Simulation summary

compound & symmetry & theory & bulk modulus [GPa] \\
\hline
magnesium cadmium boride MgCd3B8 & P6/mmm, no. 191 & BEEF-vdW & 143 \\
magnesium cadmium tin arsenide MgCdSn2As4 & I-4, no. 82 & r2SCAN+rVV10 & 56 \\
potassium copper arsenide K3Cu3As2 & R-3m, no. 166 & r²SCAN & 27 \\
HfPd6Sn intermetallic & P4/mmm, no. 123 & r²SCAN & 178 \\
Zr2NiCuInSn & R3m, no. 160 & LDA & 132 \\
barium niobium oxide Ba7Nb6O21 & R-3m, no. 166 & r²SCAN & 137 \\
magnesium rhodium boride MgRh2B2 & I4/mmm, no. 139 & r²SCAN & 205 \\
In8SbAs7 & F-43m, no. 216 & r2SCAN+rVV10 & 58 \\
C6H8N4O2 & P2_1/c, no. 14 & r2SCAN+rVV10 & 29 \\
Mn24Al5 intermetallic & I-43m, no. 217 & r²SCAN & 74 \\
nickel gallium phosphide NiGaP & F-43m, no. 216 & r²SCAN & 135 \\
Pt3Al & I4/mcm & r²SCAN & 240 \\
silver palladium gallium oxide AgPdGaO4 & Imma, no. 74 & r²SCAN & 163 \\
yttrium gold silicide Y4Au3Si & Pmm2, no. 25 & r²SCAN & 88 \\
Ti2N2S & P6_3/mmc, no. 194 & r²SCAN & 182 \\
scandium bismuth sulfide Sc2BiS & R3m, no. 160 & r²SCAN & 79 \\